First-principles data

| formula | symmetry | functional | conventional cell volume (24 atoms) [Å³] |
|---|---|---|---|
| BiO2 | C2/c | GGA-PBEsol | 338.9 |